{"compound": "tetragonal BaMgCu", "space_group": "P4/nmm, tetragonal", "method": "r²SCAN", "DOS near EF (about ±0.2 eV) [states/eV per atom]": 0.728}
{"compound": "cubic Mn2CoGe", "space_group": "F-43m, cubic", "method": "r²SCAN", "DOS near EF (about ±0.2 eV) [states/eV per atom]": 0.432, "average band velocity magnitude at EF [10⁵ m/s]": 4.341, "electron spin polarization in an energy window around EF [%]": -15.18, "highest spin moment of any atom [μ_B]": 3.798}
{"compound": "TaFeTe2", "space_group": "P3m1", "system": "sheet, 3 layers", "method": "HSE06+D3(BJ)", "remark": "doubtful: the cells may be in different spin or electronic states, so their differences needn't come from the stated change", "DOS near EF (about ±0.2 eV) [states/eV per atom]": 0.152, "electron spin polarization in an energy window around EF [%]": 8.85, "highest spin moment of any atom [μ_B]": 2.278}
{"compound": "hexagonal ZrTiNSe", "space_group": "P-6m2, hexagonal", "method": "LAK", "DOS near EF (about ±0.2 eV) [states/eV per atom]": 0.424}